Calculated properties

PBE0 gives the strontium-tungsten pair (Sr<sub>Hf</sub>–W<sub>Hf</sub>) in HZO (Pc) (ordered alloy structure) a binding energy of the complex ((Sr<sub>Hf</sub>–W<sub>Hf</sub>)<sup>0</sup> from Sr<sub>Hf</sub><sup>-2</sup> + W<sub>Hf</sub><sup>+2</sup>, positive if bound) of 0.89 eV, a binding energy of the complex ((Sr<sub>Hf</sub>–W<sub>Hf</sub>)<sup>-1</sup> from Sr<sub>Hf</sub><sup>-2</sup> + W<sub>Hf</sub><sup>+1</sup>, positive if bound) of 0.52 eV, a binding energy of the complex ((Sr<sub>Hf</sub>–W<sub>Hf</sub>)<sup>-2</sup> from Sr<sub>Hf</sub><sup>-2</sup> + W<sub>Hf</sub><sup>0</sup>, positive if bound) of 0.05 eV and a binding energy of the complex ((Sr<sub>Hf</sub>–W<sub>Hf</sub>)<sup>-3</sup> from Sr<sub>Hf</sub><sup>-2</sup> + W<sub>Hf</sub><sup>-1</sup>, positive if bound) of -0.15 eV. HSE06 hybrid DFT gives the magnesium-silicon pair (Mg<sub>Ga</sub>–Si<sub>Ga</sub>) in alpha-gallium nitride a binding energy of the complex ((Mg<sub>Ga</sub>–Si<sub>Ga</sub>)<sup>0</sup> from Mg<sub>Ga</sub><sup>-1</sup> + Si<sub>Ga</sub><sup>+1</sup>, positive if bound) of 0.57 eV. HSE06 hybrid DFT predicts that the germanium-nitrogen pair (Ge<sub>Si</sub>–N<sub>Si</sub>) in diamond cubic silicon has a binding energy of the complex ((Ge<sub>Si</sub>–N<sub>Si</sub>)<sup>+1</sup> from Ge<sub>Si</sub><sup>0</sup> + N<sub>Si</sub><sup>+1</sup>, positive if bound) of 0.02 eV, a binding energy of the complex ((Ge<sub>Si</sub>–N<sub>Si</sub>)<sup>0</sup> from Ge<sub>Si</sub><sup>0</sup> + N<sub>Si</sub><sup>0</sup>, positive if bound) of 0.16 eV and a binding energy of the complex ((Ge<sub>Si</sub>–N<sub>Si</sub>)<sup>-1</sup> from Ge<sub>Si</sub><sup>0</sup> + N<sub>Si</sub><sup>-1</sup>, positive if bound) of 0.21 eV. PBE0 predicts that the hafnium-nitrogen pair (Hf<sub>Zr</sub>–N<sub>O</sub>) in monoclinic zirconia (P2<sub>1</sub>/c) (remark: Hf_Zr–N_O(+5) may not be converged) has a binding energy of the complex ((Hf<sub>Zr</sub>–N<sub>O</sub>)<sup>+5</sup> from Hf<sub>Zr</sub><sup>0</sup> + N<sub>O</sub><sup>+5</sup>, positive if bound) of 0.02 eV. HSE06 hybrid DFT predicts that the gallium-sodium pair (Ga<sub>Cd</sub>–Na<sub>Cd</sub>) in cubic cadmium telluride has a binding energy of the complex ((Ga<sub>Cd</sub>–Na<sub>Cd</sub>)<sup>0</sup> from Ga<sub>Cd</sub><sup>+1</sup> + Na<sub>Cd</sub><sup>-1</sup>, positive if bound) of 0.34 eV. PBE0 gives the niobium-antimony pair (Nb<sub>Sn</sub>–Sb<sub>Sn</sub>) in rutile tin dioxide (P4<sub>2</sub>/mnm) a binding energy of the complex ((Nb<sub>Sn</sub>–Sb<sub>Sn</sub>)<sup>+2</sup> from Nb<sub>Sn</sub><sup>+1</sup> + Sb<sub>Sn</sub><sup>+1</sup>, positive if bound) of -0.30 eV. PBE0 gives the yttrium-zirconium pair (Y<sub>Al</sub>–Zr<sub>Al</sub>) in wurtzite aluminum nitride (P6<sub>3</sub>mc) a binding energy of the complex ((Y<sub>Al</sub>–Zr<sub>Al</sub>)<sup>+1</sup> from Y<sub>Al</sub><sup>0</sup> + Zr<sub>Al</sub><sup>+1</sup>, positive if bound) of 0.00 eV, a binding energy of the complex ((Y<sub>Al</sub>–Zr<sub>Al</sub>)<sup>0</sup> from Y<sub>Al</sub><sup>0</sup> + Zr<sub>Al</sub><sup>0</sup>, positive if bound) of 0.24 eV and a binding energy of the complex ((Y<sub>Al</sub>–Zr<sub>Al</sub>)<sup>-1</sup> from Y<sub>Al</sub><sup>0</sup> + Zr<sub>Al</sub><sup>-1</sup>, positive if bound) of 0.54 eV. HSE06 hybrid DFT predicts that the vacancy-hydrogen pair (Vac<sub>O</sub>–H<sub>i</sub>) in B1 magnesium oxide (remark: the atom fills the vacancy) has a binding energy of the complex ((Vac<sub>O</sub>–H<sub>i</sub>)<sup>+1</sup> from Vac<sub>O</sub><sup>0</sup> + H<sub>i</sub><sup>+1</sup>, positive if bound) of 3.99 eV. HSE06 hybrid DFT gives a vacancy of B next to interstitial H in BN (F-43m) (remark: v_B(-3) may not be converged) a binding energy of the complex ((Vac<sub>B</sub>–H<sub>i</sub>)<sup>-2</sup> from Vac<sub>B</sub><sup>-3</sup> + H<sub>i</sub><sup>+1</sup>, positive if bound) of 7.40 eV. HSE06 hybrid DFT predicts that P on Ge's site next to a vacancy of Ge in zinc-blende SiGe (F-43m) (an ordered alloy) (remark: P_Ge–v_Ge(0) can rearrange into a lower defect; P_Ge–v_Ge can rearrange into a lower defect; v_Ge(0) can rearrange into a lower defect) has a binding energy of the complex (neutral defects, positive if bound) of 1.10 eV. HSE06 hybrid DFT gives the gallium-oxygen pair (Ga<sub>As</sub>–O<sub>As</sub>) in zinc-blende gallium arsenide a binding energy of the complex ((Ga<sub>As</sub>–O<sub>As</sub>)<sup>+1</sup> from Ga<sub>As</sub><sup>0</sup> + O<sub>As</sub><sup>+1</sup>, positive if bound) of 0.48 eV, a binding energy of the complex ((Ga<sub>As</sub>–O<sub>As</sub>)<sup>0</sup> from Ga<sub>As</sub><sup>-1</sup> + O<sub>As</sub><sup>+1</sup>, positive if bound) of 0.62 eV and a binding energy of the complex ((Ga<sub>As</sub>–O<sub>As</sub>)<sup>-1</sup> from Ga<sub>As</sub><sup>-2</sup> + O<sub>As</sub><sup>+1</sup>, positive if bound) of 0.85 eV. PBE0 predicts that the molybdenum-vacancy pair (Mo<sub>In</sub>–Vac<sub>In</sub>) in bixbyite indium oxide (Ia-3) has a binding energy of the complex ((Mo<sub>In</sub>–Vac<sub>In</sub>)<sup>0</sup> from Mo<sub>In</sub><sup>+1</sup> + Vac<sub>In</sub><sup>-1</sup>, positive if bound) of 3.64 eV. r2SCAN meta-GGA predicts that an oxygen divacancy (Vac<sub>O</sub>–Vac<sub>O</sub>) in wurtzite beryllium oxide (P6<sub>3</sub>mc) (remark: v_O–v_O(+4) may not be converged) has a binding energy of the complex ((Vac<sub>O</sub>–Vac<sub>O</sub>)<sup>+4</sup> from Vac<sub>O</sub><sup>+2</sup> + Vac<sub>O</sub><sup>+2</sup>, positive if bound) of -2.25 eV. r2SCAN meta-GGA gives a pair made of a substitutional phosphorus impurity at the carbon site and a substitutional vanadium impurity at the silicon site in 4H-silicon carbide (P6<sub>3</sub>mc) a binding energy of the complex ((P<sub>C</sub>–V<sub>Si</sub>)<sup>+2</sup> from P<sub>C</sub><sup>+1</sup> + V<sub>Si</sub><sup>+1</sup>, positive if bound) of 0.27 eV, a binding energy of the complex ((P<sub>C</sub>–V<sub>Si</sub>)<sup>+1</sup> from P<sub>C</sub><sup>+1</sup> + V<sub>Si</sub><sup>0</sup>, positive if bound) of 0.73 eV and a binding energy of the complex ((P<sub>C</sub>–V<sub>Si</sub>)<sup>0</sup> from P<sub>C</sub><sup>+1</sup> + V<sub>Si</sub><sup>-1</sup>, positive if bound) of 1.23 eV. HSE06 hybrid DFT predicts that Na on Ca's site next to Y on Ca's site in CaF2 (Fm-3m) (remark: the host may rearrange around Na_Ca–Y_Ca(-2); the host may rearrange around Y_Ca(-1)) has a binding energy of the complex ((Na<sub>Ca</sub>–Y<sub>Ca</sub>)<sup>-2</sup> from Na<sub>Ca</sub><sup>-1</sup> + Y<sub>Ca</sub><sup>-1</sup>, positive if bound) of -0.30 eV. r2SCAN meta-GGA gives the aluminum-zirconium pair (Al<sub>Y</sub>–Zr<sub>Y</sub>) in bixbyite yttrium oxide a binding energy of the complex ((Al<sub>Y</sub>–Zr<sub>Y</sub>)<sup>+2</sup> from Al<sub>Y</sub><sup>+1</sup> + Zr<sub>Y</sub><sup>+1</sup>, positive if bound) of -0.03 eV, a binding energy of the complex ((Al<sub>Y</sub>–Zr<sub>Y</sub>)<sup>+1</sup> from Al<sub>Y</sub><sup>0</sup> + Zr<sub>Y</sub><sup>+1</sup>, positive if bound) of 0.16 eV, a binding energy of the complex ((Al<sub>Y</sub>–Zr<sub>Y</sub>)<sup>0</sup> from Al<sub>Y</sub><sup>0</sup> + Zr<sub>Y</sub><sup>0</sup>, positive if bound) of 0.22 eV and a binding energy of the complex ((Al<sub>Y</sub>–Zr<sub>Y</sub>)<sup>-1</sup> from Al<sub>Y</sub><sup>-1</sup> + Zr<sub>Y</sub><sup>0</sup>, positive if bound) of 0.19 eV.